DFT results

* Nb3AlC2 (P63/mmc, hexagonal), dilute limit of Ag doping: DFT (r2SCAN) enthalpy of solution of Ag 0.98 eV, solution energy of Ag at the solubility limit 0.98 eV, volume change per Ag solute atom 4.1 Å³
* SnGe3 (P-4m2, tetragonal), dilute limit of Ag doping: DFT (r2SCAN) enthalpy of solution of Ag 1.43 eV, solution energy of Ag at the solubility limit 1.43 eV, volume change per Ag solute atom 2.8 Å³